First-principles data

Task: estimate the Boltzmann equation in the hybrid HSE06 result for monoclinic Mg₂SbN₃ [#12] (temperature: 300, grain: 50).
Answer: average κ_L at room temperature (HSE06, BTE) 14.51 W m-1 K-1, LTC in the most thermally resistive direction at room temperature from the phonon Boltzmann equation at the HSE06 level 13.16 W m-1 K-1, κ_ph anisotropy ratio (max/min, 300 K, HSE06-BTE) 1.16, average phonon linewidth as a percentage of frequency at room temperature from a BTE calculation at the HSE06 level 1.41 % and HSE06 mean lattice thermal conductivity κ_lat at room temperature including boundary scattering in 50 nm grains 5.9 W m-1 K-1

Task: estimate the Boltzmann equation in the hybrid HSE06 result for trigonal InZn₂PSe₂ [#156] (temperature: 300).
Answer: average κ_L at room temperature (HSE06, BTE) 13.47 W m-1 K-1, LTC in the most thermally resistive direction at room temperature from the phonon Boltzmann equation at the HSE06 level 12.59 W m-1 K-1, κ_ph anisotropy ratio (max/min, 300 K, HSE06-BTE) 1.10, average phonon linewidth as a percentage of frequency at room temperature from a BTE calculation at the HSE06 level 0.83 % and proportion of lattice thermal conductivity due to interband phonon tunnelling at room temperature (Boltzmann transport, HSE06) 0.67 %

Q: What does Boltzmann equation in the hybrid HSE06 give for rhombohedral Al₂O₃ [#160] (temperature: 300, grain: 20)?
A: The average κ_L at room temperature (HSE06, BTE) is 16.91 W m-1 K-1, the LTC in the most thermally resistive direction at room temperature from the phonon Boltzmann equation at the HSE06 level is 16.67 W m-1 K-1, the κ_ph anisotropy ratio (max/min, 300 K, HSE06-BTE) is 1.04, the average phonon linewidth as a percentage of frequency at room temperature from a BTE calculation at the HSE06 level is 2.16 %, the proportion of lattice thermal conductivity due to interband phonon tunnelling at room temperature (Boltzmann transport, HSE06) is 2.98 % and the HSE06 mean lattice thermal conductivity κ_lat at room temperature including boundary scattering in 20 nm grains is 8.5 W m-1 K-1.
Experimentally, Al2O3 (alumina) has a thermal conductivity of 30 W/(m K) (ceramic, 298 K).